DFT results

Compound; Space group; Theory; Result
Ag₂HgO₂; C2/c; r²SCAN; unit cell volume (Z = 4) 360.8 Å³
Ni₆Cu₅Si; Cmmm; r²SCAN; "unit cell volume 259.7 Å³; number of atoms in the cell 24"
Cs2YZn3F12; R-3m; r²SCAN; "unit cell volume (hexagonal axes) 892.6 Å³; number of formula units Z 3"
Mn2O(PO4); C2/c; r²SCAN+rVV10; "unit cell volume 362.6 Å³; number of formula units Z 4"
AuGaS₂; I-42d; GGA-PBEsol; "unit cell volume 338.4 Å³; number of atoms in the cell 16"
RbTaO3; Amm2; GGA-PBE; unit cell volume (10 atoms) 137.2 Å³
Mn₃SbAs; P3m1; HSE06+D3; unit cell volume (5 atoms) 101.2 Å³
Cd₂MgSeTe₂; P3m1; GGA-PBE; "unit cell volume 198.4 Å³; number of formula units Z 1"
lithium thiophosphate; P-43m; LAK; "unit cell volume 212.7 Å³; number of formula units Z 1"
Li₃CuO₂; Ibam; r²SCAN; "unit cell volume 218.9 Å³; number of atoms in the cell 24"
In₂Hf₂O₇; C2/m; r²SCAN; "unit cell volume 330.2 Å³; number of atoms in the cell 22"
zircon-type holmium orthovanadate; -; LDA; "unit cell volume (Z = 4) 301.7 Å³; volume per atom 12.57 Å³"